DFT results

Crystal	Space group	Functional	Flat-lens zone efficiency η under 365 nm illumination [%]
double perovskite TaScSr2O6	P2_1/c	Meep, on r2SCAN with the gap of HSE06	63.6